Calculations on ScHfRhCu (F-43m) with r2SCAN meta-GGA yield a R(450 nm) of 29 %, a R(550 nm) of 41 %, a R(633 nm) of 42 % and a R(650 nm) of 45 %.

Calculations on Ni7In2GaAs2 (C2/m) with r2SCAN meta-GGA yield a R(450 nm) of 52 %, a R(550 nm) of 61 %, a R(633 nm) of 65 % and a R(650 nm) of 66 %.

Calculations on SrSb5 (C2/m) with r2SCAN+rVV10 yield a R(450 nm) of 72 %, a R(550 nm) of 70 %, a R(633 nm) of 68 % and a R(650 nm) of 68 %.

Calculations on Mg3Zn7Ga2 (R-3m) with r2SCAN meta-GGA yield a R(450 nm) of 81 %, a R(550 nm) of 79 %, a R(633 nm) of 79 % and a R(650 nm) of 79 %.

Calculations on ZnPtLaGe2 (P4/nmm, tetragonal) with r2SCAN meta-GGA yield a R(450 nm) of 51 %, a R(550 nm) of 51 %, a R(633 nm) of 50 % and a R(650 nm) of 50 %.

With r2SCAN meta-GGA, we obtain for La3Ca3Si4 (Amm2, orthorhombic) a R(450 nm) of 49 %, a R(550 nm) of 48 %, a R(633 nm) of 48 % and a R(650 nm) of 47 %.

With r2SCAN meta-GGA, we obtain for CoFeNb (Imma, orthorhombic) a R(450 nm) of 57 %, a R(550 nm) of 60 %, a R(633 nm) of 60 % and a R(650 nm) of 60 %.

Calculations on PdIr2Cr (R-3m, rhombohedral) with r2SCAN meta-GGA yield a R(450 nm) of 66 %, a R(550 nm) of 68 %, a R(633 nm) of 71 % and a R(650 nm) of 71 %.